First-principles data

YLaSi2 in Amm2, orthorhombic by HSE12 => unit cell volume 189.5 Å³, number of formula units Z 2
Sc3MoRu4 in P4/mmm, tetragonal by SOGGA => conventional cell volume 123.3 Å³, number of formula units Z 1
SrPbCl6 in R-3m by rVV10 => unit cell volume (hexagonal axes, Z = 3) 814.8 Å³
PtNiAuGa in P4mm, tetragonal by HSE06 hybrid DFT => unit cell volume 56.75 Å³, number of atoms in the cell 4
ScHfAl4 in F-43m, cubic by MS1 => unit cell volume 422.8 Å³, number of atoms in the cell 24
VSi7C8 in P3m1, trigonal by DFT (PBEsol) => unit cell volume 168.2 Å³, number of formula units Z 1
Mg3Co2Cu in Cmmm, orthorhombic by AM05 => cell volume V (12 atoms) 166.1 Å³, volume per atom 13.84 Å³
HfCoSi in Pnma by SevenNet-0 (machine-learned potential) => unit cell volume (Z = 4) 174.0 Å³, volume per atom 14.50 Å³
MgCdZn2O4 in P3m1, trigonal by DFT (PBE) => conventional cell volume (8 atoms) 107.4 Å³
YAgSn in P6_3mc, hexagonal by r2SCAN meta-GGA => volume of the conventional unit cell 142.8 Å³, number of formula units Z 2
La4MnOS6 in P6_3mc, hexagonal by r2SCAN meta-GGA (remark: not the ground state) => conventional cell volume (24 atoms) 537.8 Å³
FeCo5Al4 in R-3m by r2SCAN meta-GGA => unit cell volume (hexagonal axes, 30 atoms) 342.0 Å³, volume per atom 11.40 Å³
Mg2BiI in P4/mmm, tetragonal by PET-OMat-S (machine-learned potential) => unit cell volume (Z = 1) 118.1 Å³, volume per atom 29.53 Å³
SrRuP in P4/nmm by HSE06 hybrid DFT => unit-cell volume 145.6 Å³, number of formula units Z 2
2H-WS2 in P63/mmc by PET-MAD-S 1.6+D3(BJ) (machine-learned potential) => unit-cell volume 107.7 Å³, number of formula units Z 2
Co2H in P-3m1, trigonal by r2SCAN meta-GGA => cell volume 23.19 Å³, number of formula units Z 1
ScWN3 in R3c, rhombohedral by r2SCAN meta-GGA => unit cell volume (hexagonal axes, 30 atoms) 346.8 Å³
W3Al in Pm-3n, cubic by r2SCAN meta-GGA => volume of the unit cell (8 atoms) 122.9 Å³
Hf3ZrCN3 in P4/mmm by r²SCAN+D3(BJ)-ATM+SOC => cell volume V 95.01 Å³, number of formula units Z 1
W3Cu in Pm-3m, cubic by EAM (force field) => volume of the unit cell 64.56 Å³, number of formula units Z 1, volume per atom 16.14 Å³
Hf4PtCu in P4/mmm by LAK => unit cell volume (Z = 1) 118.1 Å³
Ru2VO4F2 in Pmn2_1, orthorhombic by r²SCAN+U => unit cell volume (18 atoms) 196.7 Å³
Hf5MoN6 in C2/m, monoclinic by r2SCAN meta-GGA => volume of the conventional unit cell 273.1 Å³, number of formula units Z 2, volume per atom 11.38 Å³
Li3MoCl6 in R3m, rhombohedral by r²SCAN+D4 => unit cell volume (hexagonal axes, 60 atoms) 1279 Å³, volume per atom 21.31 Å³